First-principles data

r2SCAN+SOC run on RuPtRhAl3 in Amm2, No. 38 finished: volume of the unit cell (12 atoms) = 169.2 Å³
DFT (LDA) run on FeGaGe in F-43m finished: volume of the conventional unit cell = 171.2 Å³, number of formula units Z = 4
rVV10 run on Sn2SeCTe5 in P3m1 finished: volume of the conventional unit cell = 264.8 Å³, number of formula units Z = 1, volume per atom = 29.43 Å³
WC run on BaAuGaSn2 in I4mm, No. 107 finished: cell volume = 258.7 Å³, number of atoms in the cell = 10
DFT-PBEsol run on LiFeC2O6 in R-3, No. 148 (remark: not the ground state) finished: unit cell volume (hexagonal axes) = 277.3 Å³, number of formula units Z = 3
DFT-PBE run on YAgOSe in R3m, No. 160 finished: volume of the conventional unit cell (hexagonal axes) = 232.9 Å³, number of formula units Z = 3
r2SCAN+U run on Cu3ScO6 in Cmmm, No. 65 finished: volume of the unit cell = 203.4 Å³, number of atoms in the cell = 20
DFT-r2SCAN run on Ti2VSi2 in P4/mbm finished: volume of the conventional unit cell = 144.6 Å³, number of formula units Z = 2, volume per atom = 14.46 Å³